DFT results

According to r2SCAN shifted to the HSE06 gap, monoclinic Mg2 Ni3 Sb3 V1 (space group Cc, monoclinic) has a long-wavelength index of refraction of 4.92, an ε_inf of 24.2, a n(589 nm) of 4.48, an optical anisotropy Δn in the long-wavelength limit of 0.031, an optical birefringence at 589 nm of 0.293 and a threshold energy for direct absorption of 1 per micrometer of 0.86 eV. According to r2SCAN+rVV10 shifted to the HSE06 gap, monoclinic As2 H2 Hg3 O8 (space group C2/c, monoclinic) has a long-wavelength index of refraction of 2.04, an ε_inf of 4.17, a n(589 nm) of 2.12, an optical anisotropy Δn in the long-wavelength limit of 0.294, an optical birefringence at 589 nm of 0.351 and an Abbe number (ν_d) of 18. According to r2SCAN shifted to the HSE06 gap, orthorhombic Ca2 Ga2 O5 (space group Ima2, orthorhombic) has a long-wavelength index of refraction of 1.84, an ε_inf of 3.40, a n(589 nm) of 1.87, an optical anisotropy Δn in the long-wavelength limit of 0.026, an optical birefringence at 589 nm of 0.028 and an Abbe number (ν_d) of 42. At the r2SCAN+U shifted to the HSE06 gap level, NaFeCmWO6 (space group P21) shows a long-wavelength index of refraction of 2.24, an ε_inf of 5.03, a n(589 nm) of 2.39, an optical anisotropy Δn in the long-wavelength limit of 0.045, an optical birefringence at 589 nm of 0.080 and a threshold energy for direct absorption of 1 per micrometer of 2.50 eV.